DFT results

According to DFT-r2SCAN, SrZnO₂ (space group #62) has a Sr RMS displacement per axis at 0 K of 0.039 Å, a Zn RMS displacement per axis at 0 K of 0.041 Å and an O RMS displacement per axis at 0 K of 0.059 Å.